When Sr2SeTe (space group R3m) is calculated with DFT-PBEsol, the volume of the unit cell (hexagonal axes) is 396.5 Å³ and the number of formula units Z is 3. When Hf4SnS10 (space group C2/m) is calculated with PET-OMAD-S+D3(BJ) (machine-learned potential), the unit cell volume is 615.5 Å³ and the number of atoms in the cell is 30. We ran DFT (r2SCAN) on O4 Pb1 Tc1 (space group I41/a) and found that its unit cell volume (Z = 4) is 357.6 Å³. When zirconium disulfide (space group I4/m) is calculated with PET-OMat-S (machine-learned potential), the unit cell volume is 655.5 Å³ and the number of formula units Z is 8. We ran DFT (r2SCAN) on Fe1 Ga7 Pt8 Sn8 (space group F-43m) and found that its unit cell volume (96 atoms) is 1908 Å³ and its volume per atom is 19.87 Å³. When Cs1 H1 K2 O8 Se2 (space group Cm) is calculated with OFR2, the unit-cell volume is 466.3 Å³ and the number of atoms in the cell is 28. We ran DFT (r2SCAN) on Fe1 Ga1 La2 O6 (space group P21/c) and found that its volume of the conventional unit cell is 240.8 Å³ and its number of formula units Z is 2. We ran r2SCAN+rVV10 on Cl9 Nb2 Rb5 S4 (space group Immm) and found that its unit cell volume is 1086 Å³ and its number of atoms in the cell is 40. When fcc Ir (space group Fm-3m) is calculated with r2SCANh, the unit cell volume (4 atoms) is 56.20 Å³ and the volume per atom is 14.05 Å³. We ran rev-vdW-DF2 on 2H-WSe2 (space group P63/mmc) and found that its volume of the conventional unit cell is 123.8 Å³ and its number of formula units Z is 2. When PdH (space group Fm-3m) is calculated with vdW-DF2, the unit cell volume is 78.16 Å³ and the number of formula units Z is 4. We ran r2SCAN+rVV10 on As1 Te2 Tl1 (space group R-3m) and found that its unit-cell volume (hexagonal axes, 12 atoms) is 363.0 Å³.